DFT results

Ti2VRh (P4/mmm) / DFT-HSE06 / unit cell volume (4 atoms): 58.37 Å³
Co5Cu2 (C2/m) / EAM (force field) / volume of the conventional unit cell: 158.6 Å³ / number of formula units Z: 2
CsYTe2 (R-3m) / r²SCAN+rVV10 / volume of the conventional unit cell (hexagonal axes, Z = 3): 466.7 Å³
PtZnC4N4 (P42/mcm) / HISS / volume of the unit cell: 389.0 Å³ / number of formula units Z: 2
LaY3O6 (Cm) / DFT-PBEsol / unit cell volume: 279.2 Å³ / number of atoms in the cell: 20
KSmSeS (R3m) / r²SCAN+rVV10 / cell volume V (hexagonal axes): 337.1 Å³ / number of formula units Z: 3 / volume per atom: 28.09 Å³
CsVO2Cl2 (Pnma) / DFT-r2SCAN / unit cell volume: 645.6 Å³ / number of formula units Z: 4
BaLaPdGe (Pmmn) / r²SCAN+rVV10 / volume of the unit cell (8 atoms): 231.5 Å³ / volume per atom: 28.94 Å³
InP (I4/mcm) / DFT-PBEsol / volume of the conventional unit cell: 321.8 Å³ / number of formula units Z: 8 / volume per atom: 20.11 Å³
Mg3ZnIn8S16 (Pm) / r²SCAN+rVV10 / volume of the conventional unit cell: 611.2 Å³ / number of formula units Z: 1
TlTa6W2Si8N20 (P-6m2) / DFT-PBEsol / volume of the unit cell (37 atoms): 445.9 Å³
Fe2PdAlC (P4/mmm) / DFT-HSE06 (remark: doubtful) / unit cell volume: 61.32 Å³ / number of formula units Z: 1 / volume per atom: 12.26 Å³
PuPd6Hg (P4/mmm) / DFT-r2SCAN / unit cell volume (Z = 1): 134.5 Å³ / volume per atom: 16.81 Å³
ThGeS3 (Pnma) / r²SCAN+rVV10 / conventional cell volume: 528.6 Å³ / number of formula units Z: 4
InAsSSe3 (P1) / PET-MAD-S 1.6 (machine-learned potential) / cell volume (6 atoms): 174.4 Å³
Ag3Ga (Pm-3m) / DFT-PBEsol / cell volume V (4 atoms): 65.52 Å³ / volume per atom: 16.38 Å³